First-principles data

Crystal, Symmetry, Functional, Conduction-band-edge spin splitting calculated with HSE06 [meV], HSE06 band-gap energy (SOC included) [eV], VB-edge spin splitting Δv from HSE06 [meV], Direct–fundamental bandgap difference ΔEg in HSE06 with SOC [eV], "ΔE_valley (VBM, HSE06) [meV]"
Cs3BaPb2Po(CO3)2F3, P3m1, HSE06 with spin-orbit coupling, 1363, 0.20, 817, 0.00, 817